DFT results

formula  space group  theory  magnetic moment per formula unit [μB]
GeSiF6  #15  r2SCAN+rVV10  0.00
beta-MoNi4  -  DFT (r2SCAN)  0.00